First-principles data

At the r2SCAN+U+rVV10 level, CrI2Cl (C2/m) shows a theoretical single-layer band gap of 1.54 eV, a theoretical minimum spin-conserving direct band gap of the monolayer of 1.56 eV and a theoretical monolayer band gap with spin-orbit coupling of 1.47 eV.
According to DFT-HSE06, CCPSe (C2) has a theoretical single-layer band gap of 1.75 eV.